First-principles data

Crystal & Space group & System & Theory & Remark & Result \\
\hline
Wadsley–Roth Nb$_9$O$_{21}$(PO$_4$) & I-4, tetragonal & missing niobium atom ($\mathrm{v_{Nb}}$), Wyckoff site 8g, x = 0.11, y = 0.67, z = -0.0 & r2SCAN with HSE06 band edges & By its imaginary polar vibration the perfect crystal would distort at 0 K, and these numbers are for the undistorted form & number of singly occupied orbitals in the +1 charge state 0.00; number of singly occupied orbitals in the 0 charge state 1; number of singly occupied orbitals in the -1 charge state 2; number of singly occupied orbitals in the -5 charge state 0.00 \\
Ba3SiO5 & I4/mcm & N on O's site, site 16l at 0.13 0.63 0.34 & r2SCAN with HSE06 band edges & - & number of singly occupied orbitals in the 0 charge state 1; number of singly occupied orbitals in the -1 charge state 0.00 \\
Sn$_2$TeSe$_6$ & C2/m, monoclinic & iron incorporated on the tin sublattice ($\mathrm{Fe_{Sn}}$) & r2SCAN+rVV10 with HSE06 band edges & further charges may be stable & number of singly occupied orbitals in the 0 charge state 2; number of singly occupied orbitals in the -1 charge state 1 \\
Ba$_4$TiSb$_4$ & P4$_2$/nmc, tetragonal & niobium incorporated on the titanium sublattice ($\mathrm{Nb_{Ti}}$) & r2SCAN+rVV10 with HSE06 band edges & further charges may be stable & number of singly occupied orbitals in the +1 charge state 0.00; number of singly occupied orbitals in the 0 charge state 1 \\
HgCd$_7$Te$_8$ & F-43m, cubic & native tellurium interstitial ($\mathrm{Te_{i}}$) & r2SCAN+rVV10 with HSE06 band edges & - & number of singly occupied orbitals in the +2 charge state 0.00; number of singly occupied orbitals in the +1 charge state 1; number of singly occupied orbitals in the 0 charge state 0.00 \\
Ba$_2$ScO$_3$F & I4mm, tetragonal & missing scandium atom ($\mathrm{v_{Sc}}$) & r2SCAN with HSE06 band edges & - & number of singly occupied orbitals in the +2 charge state 1; number of singly occupied orbitals in the +1 charge state 0.00; number of singly occupied orbitals in the -2 charge state 1; number of singly occupied orbitals in the -3 charge state 0.00 \\
K$_4$GeSe$_4$ & P-43n, cubic & missing selenium atom ($\mathrm{v_{Se}}$), 24i position, fractional coordinates 0.1, 0.35, 0.61 & r2SCAN+rVV10 with HSE06 band edges & further charges may be stable & number of singly occupied orbitals in the +2 charge state 0.00; number of singly occupied orbitals in the +1 charge state 1; number of singly occupied orbitals in the 0 charge state 0.00 \\
M-YTaO$_4$ & C2/c, monoclinic & tungsten incorporated on the tantalum sublattice ($\mathrm{W_{Ta}}$) & r2SCAN with HSE06 band edges & further charges may be stable & number of singly occupied orbitals in the +1 charge state 0.00; number of singly occupied orbitals in the 0 charge state 1; number of singly occupied orbitals in the -1 charge state 2; number of singly occupied orbitals in the -3 charge state 0.00 \\
BaYCuTe3 & Cmcm & Zr on Y's site & r2SCAN+rVV10 with HSE06 band edges & further charges may be stable & number of singly occupied orbitals in the +1 charge state 0.00; number of singly occupied orbitals in the 0 charge state 1 \\
AgCu2PS4 & I-42m & Cl on S's site & r2SCAN with HSE06 band edges & - & number of singly occupied orbitals in the +1 charge state 0.00; number of singly occupied orbitals in the 0 charge state 1; number of singly occupied orbitals in the -1 charge state 0.00 \\
Ag$_2$CdSnSeS$_3$ & Cm, monoclinic & nitrogen incorporated on the selenium sublattice ($\mathrm{N_{Se}}$) & r2SCAN+rVV10 with HSE06 band edges & - & number of singly occupied orbitals in the 0 charge state 1; number of singly occupied orbitals in the -1 charge state 0.00 \\
Zn$_2$TeSe & Cm, monoclinic & tellurium antisite on the zinc site ($\mathrm{Te_{Zn}}$), Wyckoff position 2a (0.24, 0, 0.75) & r2SCAN+rVV10 with HSE06 band edges & - & number of singly occupied orbitals in the +2 charge state 0.00; number of singly occupied orbitals in the +1 charge state 1; number of singly occupied orbitals in the 0 charge state 0.00; number of singly occupied orbitals in the -1 charge state 1; number of singly occupied orbitals in the -2 charge state 0.00 \\
β-Mg$_2$P$_2$O$_7$ & - & lithium incorporated on the magnesium sublattice ($\mathrm{Li_{Mg}}$) & r2SCAN with HSE06 band edges & further charges may be stable & number of singly occupied orbitals in the 0 charge state 1; number of singly occupied orbitals in the -1 charge state 0.00 \\
BS2 & P21/c & Br on S's site, site 4e at 0.24 0.03 0.27 & r2SCAN+rVV10 with HSE06 band edges & - & number of singly occupied orbitals in the +1 charge state 0.00; number of singly occupied orbitals in the 0 charge state 1; number of singly occupied orbitals in the -1 charge state 0.00 \\
La3CuGeSe7 & P63 & Cu on La's site & r2SCAN+rVV10 with HSE06 band edges & - & number of singly occupied orbitals in the 0 charge state 0.00; number of singly occupied orbitals in the -1 charge state 1; number of singly occupied orbitals in the -2 charge state 0.00 \\
Ga3AlSb4 & P-43m & Cr on Ga's site & r2SCAN+rVV10 with HSE06 band edges & - & number of singly occupied orbitals in the 0 charge state 3; number of singly occupied orbitals in the -1 charge state 4; number of singly occupied orbitals in the -2 charge state 5 \\